crystal & symmetry & system & functional & remark & result \\
\hline
Sr7CaPd2O12 & R32 & - & HSE06 hybrid DFT & - & theoretical least direct gap 3.44 eV; theoretical band gap with spin-orbit coupling 3.44 eV \\
CuSnSbTe3 & P21/m & - & r²SCAN+rVV10 & - & states at Fermi level with spin-orbit coupling 0.26 per eV per atom \\
SrCaSn & P-62m & - & r²SCAN shifted to the HSE06 gap & - & refractive index at long wavelengths 4.19; electronic permittivity 17.6; refractive index at 589 nm 3.49; birefringence at long wavelengths 1.084; birefringence at 589 nm 0.629; onset of direct absorption at 1 per μm 0.31 eV \\
CaC6 & P63/mmc & - & r2SCAN meta-GGA & - & mean Bader charge (Ca) 1.36 e; mean Bader charge (C) -0.23 e \\
Ti2S & Pnnm & at 300 K & r2SCAN meta-GGA & - & frequency below which heat is carried in 100 nm grains (50%) 130 cm-1; frequency below which heat is carried in 100 nm grains (90%) 211 cm-1 \\
Ni(111)/MgWO4(−111) & - & - & r²SCAN+rVV10 & this method failed a lab check: a work of adhesion's change between two substrates & work of separation 1.09 J/m²; work of adhesion (at most twice the metal's surface energy) 1.09 J/m²; contact angle 124 degrees \\
Rb3K2InCl6 & C2/m & - & r²SCAN+rVV10 & - & quadrupole coupling size (In) 11.8 MHz; highest NQR line (In) 1.89 MHz \\
RbSc5Se8 & C2/m & - & r²SCAN+rVV10 & - & field gradient Vzz (Rb) 4.08 ×10²¹ V/m²; field gradient's asymmetry (Rb) 0.70; quadrupole coupling size (Rb) 13.2 MHz; highest NQR line (Rb) 7.09 MHz \\
Y2GeTe4 & C2/m & at 300 K & r²SCAN+rVV10 & - & frequency below which heat is carried in 100 nm grains (50%) 37 cm-1; frequency below which heat is carried in 100 nm grains (90%) 139 cm-1 \\
PtNi6Zn2 (100) surface & C2/m & 11.3 Å film & MACE-MPA-0 (machine-learned potential) & - & surface energy 2.02 J/m2 \\
Ba2LuReO6 & Fm-3m & - & r2SCAN meta-GGA & - & interband ε2 (3 eV) 0.29; interband ε2 (5 eV) 4.2 \\
CdGaAsS & R3m & C on As's site & HSE06 hybrid DFT & - & transition level above valence band (0/-1) 0.04 eV; transition level below conduction band (0/-1) 1.35 eV \\
VMoIr6 & P-6m2 & - & MACE-MPA-0 (machine-learned potential) & - & energy of formation -0.40 eV/atom \\
TaNbGe & I4mm & - & HSE06 hybrid DFT & doubtful: it includes the strain energy of another functional's geometry & energy of formation -0.31 eV/atom \\
Ti2CoNiPt2Zn2 & P-4m2 & - & r2SCAN meta-GGA & - & log moment slope with log volume 0.92; hydrostatic bulk modulus 187 GPa \\
La2Pd6Ge & R-3m & - & r2SCAN meta-GGA & - & volume 19.1 Å³/atom \\
YBiSe3 & P21/m & interstitial H, in the growth that favours it most & r²SCAN+rVV10 with HSE06 band edges & - & formation energy with Fermi level at valence band top (charge +1) 0.49 eV; formation energy with Fermi level at valence band top (charge -1) 2.99 eV \\
Ca2W3O8 & Cm & - & r²SCAN+rVV10 & - & density 7.80 g/cm³; energy above competing phases 118 meV/atom; cohesive energy 6.60 eV/atom \\
CuCoF5 & Immm & - & r²SCAN+U & - & energy above hull 96 meV/atom; density 3.97 g/cm³ \\
Ti3SnO8 & Cmmm & - & r2SCAN meta-GGA & - & volume 10.8 Å³/atom \\
Sr2MgAs2 & Cmc21 & substitutional Pm on the Sr site, site 4a at 0 0.04 0 & HSE06 hybrid DFT & 4f levels left out & transition level above valence band (+1/0) 1.82 eV; transition level below conduction band (+1/0) 0.03 eV \\
MgAg2Zn10 & Fmmm & - & r2SCAN meta-GGA & - & field gradient Vzz (Mg) -0.45 ×10²¹ V/m²; field gradient's asymmetry (Mg) 0.71; quadrupole coupling size (Mg) 2.18 MHz; highest NQR line (Mg) 0.605 MHz; field gradient Vzz (Ag) -6.11 ×10²¹ V/m²; field gradient's asymmetry (Ag) 0.56 \\
Ag3Sc3ZrS8 & R-3m & - & r²SCAN + spin-orbit coupling & - & undoped conductivity over relaxation time (900 K) 0.0027 ×10¹⁸ per Ω m s \\
K3PuF6 & P21/c & - & r²SCAN+U & - & magnetisation 0.30 T \\